Computed values

Formula	Symmetry	Case	Functional	Remark	Result
B₂CaLi₄O₆	Pnnm	hydrogen interstitial, defect formation energy minimized over growth conditions	r2SCAN with HSE06 band edges	-	formation energy (charge +1, Fermi level at VBM) -1.63 eV; formation energy (charge -1, Fermi level at VBM) 5.93 eV
CoO₆PdY₂	P2₁/c	-	r2SCAN+U	-	elastic constant C44 94.6 GPa; elastic constant C55 58.9 GPa; elastic constant C66 70.7 GPa; elastic constant C15 6.2 GPa; elastic constant C25 2.9 GPa; elastic constant C35 -8.1 GPa
Ag₂CdGeSeTe₃	Cm	germanium monovacancy, defect formation energy minimized over growth conditions	r2SCAN+rVV10 with HSE06 band edges	-	formation energy (charge +2, Fermi level at VBM) 1.74 eV; formation energy (charge +1, Fermi level at VBM) 2.04 eV; formation energy (charge -1, Fermi level at VBM) 2.50 eV; formation energy (charge -2, Fermi level at VBM) 3.20 eV; formation energy (charge -3, Fermi level at VBM) 4.27 eV
stibivanite (O₅Sb₂V)	C2/c	-	r2SCAN+U shifted to the HSE06 gap	-	long-wavelength refractive index 2.08; clamped-ion dielectric permittivity ε(∞) 4.32; 589 nm refractive index 2.14; static electronic birefringence 0.033; birefringence (λ = 589 nm) 0.031; Abbe value 24
RbNa2GaP2	Ibam	-	r2SCAN+rVV10	-	calculated band gap E_g 1.31 eV
Cl₉Cs₃Hg₂Mn	R3̄m	-	r2SCAN+U+rVV10 shifted to the HSE06 gap	-	long-wavelength refractive index 1.86; clamped-ion dielectric permittivity ε(∞) 3.46; 589 nm refractive index 1.93; static electronic birefringence 0.008; birefringence (λ = 589 nm) 0.016; absorption threshold for vertical transitions at α = 1 μm⁻¹ 2.62 eV
Ag₂MgS₄Sn	P4̄2m	-	AFQMC on cohesion (with the RPA's size correction)	-	E_coh (AFQMC) 3.52 eV per atom; correlation fraction of the cohesive energy (E_coh^corr/E_coh) 42 %
BrCl₂Cs₃(101̄0) slab	P3̄m1	film thickness 12.8 Å	r2SCAN meta-GGA	-	surface formation energy 0.30 J/m^2
Cu₃La₃Sb₄	I4̄3d	electrons	r2SCAN + SOC	The undoped crystal's own electrons and holes change the coefficient by 10 μV/K or more up to 10¹⁹ per cm³ at 600 K and up to 10¹⁹ at 900 K, and the second set's often at heavier doping and lower temperature too. Those values hang on the gap, and on giving electrons and holes the same relaxation time. r2SCAN usually makes a gap too narrow. HSE06 gives these bands a gap of 0.40 eV	peak relaxation-time-normalized power factor at 600 K with S at least 100 μV K⁻¹ in absolute value 10 ×10¹⁰ W/(m K² s); peak relaxation-time-normalized power factor at 900 K with S at least 100 μV K⁻¹ in absolute value 19 ×10¹⁰ W/(m K² s)
zinc blende boron monoarsenide	-	platinum interstitial migration, q = 0	HSE06 hybrid DFT	-	migration energy (E_m) for three-dimensional transport 1.13 eV
Fe₈Ga	R3̄	-	r2SCAN meta-GGA	-	bulk modulus K 166 GPa
F₄ORb₂Te	Cmcm	-	r2SCAN + SOC	-	valence-band spin-splitting energy 0.00 meV; k-linear spin-splitting coefficient of the valence band 0.00 eV Å; conduction-electron spin splitting 0.00 meV; spin-splitting strength α in the conduction band 0.00 eV Å
Pm3̄m YZn (100) deposited on I4/mmm Sr₄As₂O (001)	-	-	r2SCAN+rVV10 with HSE06 band edges	this method failed a lab check: a barrier's change between two metals on one substrate	n-type Schottky barrier 1.03 eV; p-type Schottky barrier 0.72 eV
S₃Se₂TeZn₆	Cm	neutral tellurium-on-selenium antisite (site 1 of 2), supercell of 36 atoms	HSE06 hybrid DFT	-	average outward movement of the atoms coordinating the defect site 0.128 angstrom; maximum displacement of a host atom from its unrelaxed position 0.132 angstrom
SiTi₃Zn₂Zr₃	P6̄2m	-	DFT (PBEsol)	-	frequency of the lowest Γ-point optical mode (negative values denote imaginary frequencies) 98.76 cm^-1
BaMn₂O₅Y	P4/mmm	neutral manganese monovacancy, under manganese-rich conditions	r2SCAN+U	-	unrelaxed E_form 5.22 eV; ΔM_tot 5.7 μB